First-principles data

formula, symmetry, method, remark, result
SrCu2Ag, "R3m, rhombohedral", r2SCAN, -, electric field gradient V_zz at Sr -5.75 ×10²¹ V/m²; electric field gradient asymmetry η at the strontium nucleus 0.00; absolute value of the nuclear quadrupole coupling constant of strontium 42.4 MHz; position of the highest-frequency peak in the strontium NQR spectrum 7.06 MHz; electric field gradient V_zz at Ag 9.98 ×10²¹ V/m²; electric field gradient asymmetry η at the silver nucleus 0.00
monoclinic TaTe2(20-1) deposited on cubic ZnS(100), -, r2SCAN+rVV10, this method failed a lab check: work of separation, work of separation 0.323 J m-2
MgZrIn2, I4/mmm, r2SCAN, -, average QTAIM atomic volume of Mg 8.2 Å3; average QTAIM atomic volume of Zr 20.4 Å3; average QTAIM atomic volume of In 29.7 Å3
P41212 MgAs4(101) on P42/mnm GeO2(100), -, r2SCAN+rVV10 with HSE06 band edges, -, VBO (MgAs4 − GeO2) 3.59 eV; CBO (MgAs4 − GeO2) 1.24 eV